Simulation summary

Calculations on Sc2SSe2 (space group No. 71) with DFT-PBEsol yield a softest optical mode frequency at q = 0 (negative if unstable) of 107.7 cm^-1.
Calculations on Sn4GeS5 (space group I4) with DFT-r2SCAN (remark: has imaginary modes; without LO-TO splitting) yield a highest-frequency Γ mode without LO–TO splitting of 213 cm^-1.
With r2SCAN+rVV10, we obtain for NpRb12O7 (space group No. 148) a formation energy of -1.51 eV/atom.
With r2SCAN with HSE06 band edges, we obtain for Mn_In in epsilon-indium sulfide (in the growth environment that most promotes this defect) a formation energy (charge -1, Fermi level at VBM) of 1.84 eV.
Calculations on AlNa2BSe4 (space group No. 82) with vdW-DF2 yield a volume per atom of 24.9 Å^3/atom.
With DFT-r2SCAN, we obtain for In4AgPdSr2 (space group No. 38) a volume-specific absorption cross-section σ_abs/V of a small sphere in H₂O (400–700 nm) of 17 μm²/μm³ and a volume-specific absorption cross-section σ_abs/V of a small sphere in H₂O (700–1350 nm) of 6.2 μm²/μm³.
With r2SCAN+rVV10 with HSE06 band edges, we obtain for a hexagonal LiO(11-20)/cubic Cu3VSe4(110) junction a valence band lineup (LiO measured from Cu3VSe4) of -2.12 eV and a conduction band lineup (LiO measured from Cu3VSe4) of 0.549 eV.
With r2SCAN+rVV10, we obtain for BeAg2SiTe4 (space group No. 82) a √⟨u_c²⟩ of Ag at 298 K of 0.165 Å, an rms displacement of Ag perpendicular to c at 298 K of 0.159 Å, a √⟨u_c²⟩ of Be at 298 K of 0.125 Å, an rms displacement of Be perpendicular to c at 298 K of 0.125 Å, a √⟨u_c²⟩ of Si at 298 K of 0.105 Å and an rms displacement of Si perpendicular to c at 298 K of 0.106 Å.
Calculations on Rh5BaSb3 (space group No. 63) with DFT-r2SCAN yield a volume-specific absorption cross-section σ_abs/V of a small sphere in H₂O (400–700 nm) of 20 μm²/μm³ and a volume-specific absorption cross-section σ_abs/V of a small sphere in H₂O (700–1350 nm) of 4.7 μm²/μm³.
Calculations on InAg2PtSc4 (space group No. 166) with DFT-r2SCAN (remark: metallic, and in good metals electrons carry most of the heat) yield a B/G of 2.69, a v_l of 4.42 km s⁻¹, a shear wave velocity of 2.20 km s⁻¹, a Debye-averaged speed of sound of 2.47 km s⁻¹, a T_Debye of 272 K and a minimum lattice contribution to the thermal conductivity of 0.67 W/m·K.
Calculations on Sr2BaPBi (space group No. 123) with AM05 yield a volume per atom of 39.7 Å^3/atom.
Calculations on Nb2MoSe (space group P4/nmm) (spin-orbit: if heavy) with r2SCAN with the coupling to phonons yield a r2SCAN electronic specific heat coefficient γ, including any spin-orbit correction of 16.32 mJ/(mol K²).
Calculations on GaPbIO6 (space group P312) (+1% biaxial strain in the (0001) plane, other dimensions held) with DFT-PBEsol yield an E(ε) − E(0) of 2.655 meV atom⁻¹ and an average in-plane stress (tensile positive) of 3.005 GPa.
Calculations on PtNi5 (space group No. 12) with DFT-r2SCAN yield a calculated SOC-corrected band gap of 0.00 eV.
With r2SCAN+rVV10, we obtain for TbKGeS4 (space group No. 4) (at a temperature of 600 K) an a-axis phonon thermal conductivity κ_ph of 0.87 W/m·K, a κ_ph ∥ b of 0.72 W/m·K and a c-axis lattice thermal conductivity of 0.42 W/m·K.
Calculations on non-crystalline Si0.62Y0.26B0.12O1.81 with DFT-r2SCAN (remark: a learned potential made the glass) yield a static dielectric constant ε_0 of 7.151.
Calculations on V2Ta2TiB6 (space group No. 65) with DFT-r2SCAN yield a Fermi-level DOS projected onto Ti 3d orbitals (per eV per Ti atom) of 0.38, a Fermi-level DOS projected onto Ta 5d orbitals (per eV per Ta atom) of 0.30, a Fermi-level DOS projected onto V 3d orbitals (per eV per V atom) of 0.64 and a Fermi-level DOS projected onto B 2p orbitals (per eV per B atom) of 0.044.
Calculations on conduction electrons in TlMgY (space group No. 189) with HSE06 + spin-orbit coupling yield a (PF/τ)_max (300 K) of 4.5 ×10¹⁰ W/(m K² s), a (PF/τ)_max (600 K) of 17 ×10¹⁰ W/(m K² s) and a (PF/τ)_max (900 K) of 26 ×10¹⁰ W/(m K² s).
Calculations on BiCoO(PO4) (space group P21/c) (at 600 K) with r2SCAN+U yield a median mean free path of heat carriers of 11 nm, a median group velocity v_g of the heat carriers of 2.3 km s⁻¹ and a median lifetime of heat-carrying phonons of 4.3 ps.
Calculations on CaSiP2 (space group No. 92) with r2SCAN shifted to the HSE06 gap yield a calculated excess of the optical onset over the energy gap of 0.59 eV, a lowest photon energy with direct absorption coefficient α_dir ≥ 10 μm⁻¹ of 2.91 eV, an optical absorption coefficient for vertical transitions at a wavelength of 589 nm of 0.26 per μm and an ideal solar cell efficiency η (thickness L = 0.5 μm, direct absorption) of 13.2 %.
Calculations on the hexagonal MoTe2(0001)/orthorhombic Pb3O4(110) interface with r2SCAN+rVV10 yield an interfacial work of separation of 0.314 J/m², a shortest nearest-neighbor distance across the interface of 3.57 Å and a dipole-induced potential shift at the interface of 0.0738 eV.
With DFT-r2SCAN, we obtain for Mn3CrTa4 (space group No. 123) a D(E_F) of 0.32 per eV per atom.
Calculations on Cu2CrBr6 (space group C2/c) with r2SCAN+U+rVV10 yield a magnetic moment on the copper atom of -0.25 Bohr magnetons and a magnetic moment on the chromium atom of 2.91 Bohr magnetons.
Calculations on ZnAuHf4 (space group No. 65) with DFT-HSE06 yield a DOS within ~0.2 eV of E_F of 0.408 states/eV per atom.
With DFT-HSE06, we obtain for TiPtBa2O6 (space group No. 225) a calculated bandgap energy of 2.48 eV.
With DFT-r2SCAN, we obtain for RuWTi2 (space group No. 123) a volume-specific absorption cross-section σ_abs/V of a small sphere in H₂O (400–700 nm) of 11 μm²/μm³ and a volume-specific absorption cross-section σ_abs/V of a small sphere in H₂O (700–1350 nm) of 5.2 μm²/μm³.
With PBE0, we obtain for a Be_Ga-Be_Ga pair in beta-gallium oxide an acceptor level (0/−1) above E_v of 1.55 eV and a double acceptor level (−1/−2) above E_v of 1.99 eV.
Calculations on SnTi3O8 (space group No. 71) with DD-r2SCANH with spin-orbit coupling yield a smallest vertical gap relative to the band gap E_g, both from DD-r2SCANH of 0.00 eV.
With DFT-r2SCAN, we obtain for Cu9Pt2Pd (space group No. 123) a worst-axis resistivity scaling figure of merit ρ_0 × λ of 9.36 ×10⁻¹⁶ Ω m².
With DFT-r2SCAN, we obtain for TaZrInO6 (space group No. 163) a calculated logarithmic volume derivative of the minimum direct bandgap of -3.39 eV and a bulk modulus under hydrostatic loading of 166 GPa.
Calculations on CBrAs (space group No. 160) ((0001) in-plane biaxial strain of -0.5%) with TASK yield a conduction-band effective mass of 2.64 m_0.
With DFT-PBEsol, we obtain for Pd2LaBa (space group No. 123) a ⟨ρλ⟩ (orientational average) of 16.08 10⁻¹⁶ Ω m², a resistivity–mean free path product in the basal plane of 14.01 10⁻¹⁶ Ω m², a ρλ figure of merit for c-axis transport of 22.84 10⁻¹⁶ Ω m², a ν_VRH of 0.344, a v_L (polycrystal) of 3.129 km s⁻¹ and a transverse sound velocity v_t of the polycrystalline aggregate of 1.526 km s⁻¹.